Calculated properties

Formula  Case  Functional  Remark  Transition level above valence band (0/-1) [eV]  Transition level below conduction band (0/-1) [eV]  Transition level above valence band (-1/-2) [eV]  Transition level below conduction band (-1/-2) [eV]
beta-Zn$_2$P$_2$O$_7$  interstitial oxygen  r2SCAN with HSE06 band edges  further charges may be stable  2.28  3.66  2.30  3.64